LiZnGa9TeO18 [P3] / r2SCAN / binding energy of a hydrogen-like donor: 27.38 meV / orbital radius of a hydrogen-like donor: 18.5 Å / static permittivity that screens a point charge: 14.1